First-principles data

Q: What does GGA-PBEsol give for B2 AlIr?
A: The unit cell volume (Z = 1) is 26.75 Å³.

Task: estimate the PET-OMat-S (machine-learned potential) result for Al3CoCuPt in P4mm.
Answer: unit cell volume 79.34 Å³ and number of atoms in the cell 6